{"formula": "AgRuF₆", "sg": "No. 148", "xc": "DFT-r2SCAN", "energy above the hull (EAH) [meV per atom]": 0.0, "energy of cohesion [eV atom⁻¹]": 3.65, "mass density [g/cc]": 4.57}
{"formula": "PrGeBO₅", "sg": "No. 144", "xc": "DFT-r2SCAN", "remark": "4f levels left out", "energy above the hull (EAH) [meV per atom]": 0.0, "mass density [g/cc]": 5.28}
{"formula": "Rb₃Pm₂HoSe₆", "sg": "No. 12", "xc": "r²SCAN+rVV10", "remark": "4f levels left out", "energy above the hull (EAH) [meV per atom]": 2, "mass density [g/cc]": 5.28}
{"formula": "C₆H₁₆N₂S₄W", "sg": "No. 2", "xc": "r²SCAN+rVV10", "energy above the hull (EAH) [meV per atom]": 43, "energy of cohesion [eV atom⁻¹]": 4.22, "mass density [g/cc]": 2.27, "E_form (SOC) [eV atom⁻¹]": -0.288}
{"formula": "BaPdF₄", "sg": "No. 140", "xc": "DFT-r2SCAN", "energy above the hull (EAH) [meV per atom]": 0.0, "energy of cohesion [eV atom⁻¹]": 4.43, "mass density [g/cc]": 5.11, "experiment": "density 5.16 g/cm³ (KBrF4 type, X-ray)"}
{"formula": "C₁₆H₁₇ClO₂Sn", "sg": "No. 9", "xc": "r²SCAN+rVV10", "energy above the hull (EAH) [meV per atom]": 209, "energy of cohesion [eV atom⁻¹]": 4.83, "mass density [g/cc]": 1.69, "E_form (SOC) [eV atom⁻¹]": -0.139}
{"formula": "Rb₆AmO₆", "sg": "No. 148", "xc": "DFT-r2SCAN", "energy above the hull (EAH) [meV per atom]": 0.0, "energy of cohesion [eV atom⁻¹]": 3.56, "mass density [g/cc]": 5.06, "E_form (SOC) [eV atom⁻¹]": -1.789}
{"formula": "MnSb₄SeS₆", "sg": "No. 12", "xc": "r²SCAN+rVV10", "energy above the hull (EAH) [meV per atom]": 27, "energy of cohesion [eV atom⁻¹]": 3.40, "mass density [g/cc]": 4.66, "E_form (SOC) [eV atom⁻¹]": -0.410}
{"formula": "AgAuF₄", "sg": "No. 70", "xc": "DFT-r2SCAN", "energy above the hull (EAH) [meV per atom]": 41, "energy of cohesion [eV atom⁻¹]": 2.88, "mass density [g/cc]": 7.01, "E_form (SOC) [eV atom⁻¹]": -1.266}
{"formula": "Na3MgHP2O8", "sg": "P-1", "xc": "DFT-r2SCAN", "energy above the hull (EAH) [meV per atom]": 0.0, "energy of cohesion [eV atom⁻¹]": 4.88, "mass density [g/cc]": 2.92}
{"formula": "La₂WO₄(TeO₃)₂", "sg": "No. 15", "xc": "DFT-r2SCAN", "energy above the hull (EAH) [meV per atom]": 0.0, "energy of cohesion [eV atom⁻¹]": 5.69, "mass density [g/cc]": 6.58, "E_form (SOC) [eV atom⁻¹]": -2.432}
{"formula": "K₄NiPd₃O₈", "sg": "No. 12", "xc": "r²SCAN+U", "energy above the hull (EAH) [meV per atom]": 78, "mass density [g/cc]": 5.19}
{"formula": "RbEu₃F₁₀", "sg": "No. 225", "xc": "DFT-r2SCAN", "energy above the hull (EAH) [meV per atom]": 0.0, "energy of cohesion [eV atom⁻¹]": 5.02, "mass density [g/cc]": 5.84}
{"formula": "Rb4B9Se9", "sg": "P-1", "xc": "DFT-r2SCAN", "energy above the hull (EAH) [meV per atom]": 0.0, "energy of cohesion [eV atom⁻¹]": 4.40, "mass density [g/cc]": 3.42}
{"formula": "LaMnFeO₅", "sg": "No. 55", "xc": "r²SCAN+U", "energy above the hull (EAH) [meV per atom]": 0.0, "mass density [g/cc]": 5.68}
{"formula": "Rb₂Ce(BO₃)₂", "sg": "No. 166", "xc": "DFT-r2SCAN", "energy above the hull (EAH) [meV per atom]": 19, "energy of cohesion [eV atom⁻¹]": 5.94, "mass density [g/cc]": 4.30}
{"formula": "Ba₅OS₄", "sg": "No. 79", "xc": "r²SCAN+rVV10", "energy above the hull (EAH) [meV per atom]": 62, "energy of cohesion [eV atom⁻¹]": 5.09, "mass density [g/cc]": 4.53}
{"formula": "ordered Rb₀.₅Na₀.₅NH₂", "sg": "No. 62", "xc": "r²SCAN+rVV10", "energy above the hull (EAH) [meV per atom]": 0.0, "energy of cohesion [eV atom⁻¹]": 3.06, "mass density [g/cc]": 2.46}
{"formula": "Rb3SrCu2Cl9", "sg": "P-3m1", "xc": "r²SCAN+rVV10", "energy above the hull (EAH) [meV per atom]": 69, "energy of cohesion [eV atom⁻¹]": 3.43, "mass density [g/cc]": 3.35}
{"formula": "Na₃Np₂PuSe₆", "sg": "No. 12", "xc": "r²SCAN+rVV10", "energy above the hull (EAH) [meV per atom]": 0.0, "energy of cohesion [eV atom⁻¹]": 4.51, "mass density [g/cc]": 6.59, "E_form (SOC) [eV atom⁻¹]": -1.711}
{"formula": "antifluorite K₂PtCl₆", "xc": "r²SCAN+rVV10", "energy above the hull (EAH) [meV per atom]": 0.0, "energy of cohesion [eV atom⁻¹]": 3.28, "mass density [g/cc]": 3.58, "E_form (SOC) [eV atom⁻¹]": -1.525, "experiment": "density 3.5 g/cm³, formation enthalpy -299.6 kcal/mol"}
{"formula": "ordered W₀.₇₅Mo₀.₂₅Te₂", "sg": "No. 187", "xc": "r²SCAN+rVV10", "energy above the hull (EAH) [meV per atom]": 23, "energy of cohesion [eV atom⁻¹]": 4.41, "mass density [g/cc]": 8.99, "E_form (SOC) [eV atom⁻¹]": -0.115}
{"formula": "Na₂ZnMnO₄", "sg": "No. 10", "xc": "r²SCAN+U", "energy above the hull (EAH) [meV per atom]": 26, "mass density [g/cc]": 4.65}
{"formula": "NiGa2VO6", "sg": "C2/c", "xc": "r²SCAN+U", "energy above the hull (EAH) [meV per atom]": 45, "mass density [g/cc]": 5.37}
{"formula": "Na₃Y₂ScS₆", "sg": "No. 12", "xc": "DFT-r2SCAN", "energy above the hull (EAH) [meV per atom]": 8, "energy of cohesion [eV atom⁻¹]": 4.86, "mass density [g/cc]": 3.07}
{"formula": "CdCo4O8", "sg": "C2/m", "xc": "r²SCAN+U", "energy above the hull (EAH) [meV per atom]": 63, "mass density [g/cc]": 5.39}
{"formula": "BaCu(CO₃)₂", "sg": "No. 2", "xc": "DFT-r2SCAN", "energy above the hull (EAH) [meV per atom]": 17, "energy of cohesion [eV atom⁻¹]": 5.61, "mass density [g/cc]": 4.04}
{"formula": "Mg3Te4O11", "sg": "P-1", "xc": "DFT-r2SCAN", "energy above the hull (EAH) [meV per atom]": 71, "energy of cohesion [eV atom⁻¹]": 4.24, "mass density [g/cc]": 4.94, "E_form (SOC) [eV atom⁻¹]": -1.706}
{"formula": "Cs₂MgNiCl₆", "sg": "No. 164", "xc": "r²SCAN+U+rVV10", "energy above the hull (EAH) [meV per atom]": 0.0, "mass density [g/cc]": 3.51}
{"formula": "Sr(BF₄)(PF₆)", "sg": "No. 189", "xc": "DFT-r2SCAN", "energy above the hull (EAH) [meV per atom]": 0.0, "energy of cohesion [eV atom⁻¹]": 4.85, "mass density [g/cc]": 3.11}
{"formula": "Hf₂PdPtSn₂", "sg": "No. 6", "xc": "DFT-r2SCAN", "energy above the hull (EAH) [meV per atom]": 1, "energy of cohesion [eV atom⁻¹]": 5.77, "mass density [g/cc]": 11.7, "E_form (SOC) [eV atom⁻¹]": -0.928}
{"formula": "K3HF2", "sg": "Immm", "xc": "DFT-r2SCAN", "energy above the hull (EAH) [meV per atom]": 4, "energy of cohesion [eV atom⁻¹]": 3.15, "mass density [g/cc]": 2.19}